compound; symmetry; case; functional; remark; result
tetragonal Sn(101) deposited on tetragonal Mo2B(101), lattice match 3; -; -; r2SCAN+rVV10; -; "work of separation 2.95 J m-2; shortest film–substrate distance 2.44 Å; contact potential -0.00555 eV"
CaAl2Te4; P4/nbm; La on Ca's site, in the growth that favours it most; r2SCAN+rVV10 with HSE06 band edges; further charges may be stable; "energy of formation for net charge +1 with the electron chemical potential at the VBM -1.22 eV; energy of formation for net charge 0 with the electron chemical potential at the VBM 0.73 eV"
ferric titanate (Fe2TiO5); C2/c, No. 15; -; r²SCAN; -; "largest atomic magnetic moment 3.68 μB; saturation magnetic polarisation Js 0.00 T; energy of the lowest non-ferromagnetic order relative to the ferromagnetic state -237 meV per magnetic atom"
bismuth magnesium oxide BiMgO3; R3, No. 146; -; r²SCAN; -; "clamped-ion dielectric permittivity ε(∞) 5.08; ionic permittivity 15.8; refractive index n 2.25; birefringence magnitude 0.128; below-gap reflectance 0.149; electronic part of the polarisability (αel) 8.67 Å³ per formula unit"
PbTbCuSe3; Pnma; -; r²SCAN; -; "elastic constant C11 98.6 GPa; elastic constant C12 23.7 GPa; elastic constant C13 34.5 GPa; elastic constant C22 110 GPa; elastic constant C23 36.5 GPa; elastic constant C33 73.3 GPa"
vanadium manganese carbide VMnC; P2_12_12, No. 18; -; r²SCAN; -; "largest atomic magnetic moment 2.18 μB; saturation magnetic polarisation Js 0.64 T; unsigned degree of spin polarisation at EF 42 %; energy of the lowest non-ferromagnetic order relative to the ferromagnetic state 24 meV per magnetic atom"
YAM (Y4Al2O9); P2_1/c, No. 14; vacant yttrium site (Va_Y), reduced coordinates (0.41, 0.63, 0.06), position 4e; r2SCAN with HSE06 band edges; -; "no. of unpaired e⁻ (charge +2) 1; no. of unpaired e⁻ (charge +1) 0.00; no. of unpaired e⁻ (charge 0) 1; no. of unpaired e⁻ (charge -2) 1; no. of unpaired e⁻ (charge -3) 0.00"
Sc-Zr-Ru-Fe compound ScZrRuFe; F-43m, No. 216; -; r²SCAN; -; lowest zone-centre optic mode frequency (negative when imaginary) 188.8 1/cm
Sr-Zn-In compound Sr4ZnIn; P4/mmm, No. 123; -; r²SCAN; -; "cohesive energy Ec 2.10 eV/atom; mass per unit volume 3.75 g/cc"
lithium copper arsenide Li2CuAs; P6_3/mmc, No. 194; -; r2SCAN with spin–orbit coupling; The undoped crystal's own electrons and holes change the coefficient by 10 μV/K or more up to 10²¹ per cm³ at 300 K, up to 10²¹ at 600 K and up to 10²¹ at 900 K, and the second set's often at heavier doping and lower temperature too. Those values hang on the overlap, and on giving electrons and holes the same relaxation time. r2SCAN can close a real gap. HSE06 gives these bands no gap; "σa/τ (undoped, 300 K) 110 ×10¹⁸ per Ω m s; σa/τ (undoped, 600 K) 110 ×10¹⁸ per Ω m s; σa/τ (undoped, 900 K) 120 ×10¹⁸ per Ω m s; σcc/τ at zero doping and T = 300 K 45 ×10¹⁸ per Ω m s; σcc/τ at zero doping and T = 600 K 46 ×10¹⁸ per Ω m s; σcc/τ at zero doping and T = 900 K 48 ×10¹⁸ per Ω m s"
rubidium potassium phosphide RbK2P; Fm-3m, No. 225; -; r²SCAN; -; "length of lattice vector a 7.991 Å; mass per unit volume 2.534 g/cc; nearest-neighbor distance averaged over all atoms 3.460 Å"
chromium aluminum carbide MAX phase; P6_3/mmc, No. 194; -; revPBE+D3; -; volume per atom 11 A^3/atom
CoPtAl6; R3m; on the lattice of CoNiAl6; GGA-PBEsol; -; "electronic DOS in a window of about ±0.2 eV centered on the Fermi energy 0.561 states/eV per atom; degree of spin polarisation around EF -23.11 %; largest local magnetic moment (spin contribution) 0.858 μB"
Ca4GeS5; I4, No. 79; -; r²SCAN; -; "square root of the per-axis mean-square displacement (MSD) of Ca at 0 K 0.051 Å; square root of the per-axis mean-square displacement (MSD) of Ge at 0 K 0.060 Å; square root of the per-axis mean-square displacement (MSD) of S at 0 K 0.054 Å"
barium lanthanum aluminum oxide BaLaAlO4; P2_1/m, No. 11; -; r²SCAN; -; "m*_DOS (electrons) 2.1 m_0; conduction band effective density of states Nc at room temperature 7.7e+19 cm⁻³; energy separation to the next conduction band 0.71 eV; mh 2.5 m_0; valence-band density-of-states effective mass 4.8 m_0; 300 K effective density of valence-band states NV 2.6e+20 cm⁻³"
sodium strontium silver arsenide Na2SrAg2As2; R-3m, No. 166; -; r²SCAN; -; "optical dielectric constant (real part, 633 nm) 14; imaginary part of the dielectric constant at a wavelength of 633 nm 5.4"
MgTl2Se4; P-42m; -; GGA-PBEsol; -; volume per atom 29 A^3/atom
Li2VO2F2; Cm; -; r2SCAN+U; -; "m*_DOS (electrons) 7.7 m_0; conduction band effective density of states Nc at room temperature 5.4e+20 cm⁻³; ΔE to next CB (same spin) 0.62 eV; ΔE from CBM to opposite-spin CBM 0.60 eV; mh 8.0 m_0; valence-band density-of-states effective mass 5.8 m_0"
yttrium scandium indium nitride YSc2InN4; P4/mmm, No. 123; under biaxial strain of +2% in the (001) plane; GGA-PBEsol; -; lowest zone-centre optic mode frequency (negative when imaginary) -148.4 1/cm
CaP12Ru4 skutterudite; -; -; r²SCAN; -; "elastic constant C11 280 GPa; elastic constant C12 112 GPa; elastic constant C44 107 GPa"
silver scandium indium sulfide Ag2ScInS4; I-4, No. 82; at 300 kelvin; r²SCAN; -; "lattice component of thermal conductivity (κl) 0.59 W/m·K; lattice thermal conductivity κ_pure of isotopically pure material 0.59 W/m·K; κL at 100 nm grain size 0.48 W/m·K; phonon thermal diffusivity 0.38 mm²/s; CV 1.56 MJ/(m³ K); anharmonic phonon line width in % of frequency (heat-capacity-weighted average) 5.0"
CrRh5; P4/mmm; -1.2% uniaxial strain along [100]; GGA-PBEsol; -; volume per atom 13 A^3/atom
BF5Mn; C2/c, No. 15; -; r2SCAN+U; -; average spin moment ms per Mn site including the moments it induces 5 μB
δ-NbN(100) on sillenite Bi12GeO20(100); -; -; r2SCAN+rVV10 with HSE06 band edges; this method failed a lab check: a barrier's change between two metals on one substrate; EF − Ev at the interface 2.52 eV